Compound & Space group & Theory & Unit cell volume (10 atoms) [Å³] & Volume per atom [Å³] \\
\hline
TaF₄ & I4/mmm & DFT (LDA) & 118.2 & 11.82 \\